| compound | symmetry | theory | result |
|---|---|---|---|
| Rb₂NpW₃O₁₂ | R3̄m, no. 166 | r²SCAN+U | NN W–O separation 1.89 Å; NN Np–O separation 2.23 Å; NN Rb–O separation 3.13 Å |
| Ta₃Mo | Immm, no. 71 | Eliashberg theory (on r²SCAN's linear response, with PBEsol's spin-orbit correction) | γ (r2SCAN, with SOC correction if any) 12.43 mJ/(mol K²); anisotropic Eliashberg Tc with the r2SCAN functional (incl. SOC correction, if any) 1.7 K; electron-phonon interaction constant λ 0.53; superconducting transition temperature from isotropic Eliashberg theory 1.5 K; r2SCAN pairing gap variation over the Fermi surface, with spin-orbit correction if any 48 %; London penetration depth λ_L in the clean limit 41 nm |
| ScSn | Cmcm, no. 63 | G₀W₀@r²SCAN | hot-electron lifetime at 2 eV (G0W0) 5.4 fs; single-shot GW inelastic MFP of excited electrons at 2 eV 1.4 nm; single-shot GW inelastic MFP of excited electrons at 5 eV 0.6 nm; G0W0 quasiparticle lifetime of holes 2 eV below the Fermi level 5.8 fs; hole IMFP at 2 eV (G0W0) 2.5 nm |
| CeBi₈Fe₇(BO₃)₁₆ | P1̄, no. 2 | r²SCAN+U | average volume per atom 11 Å3/atom |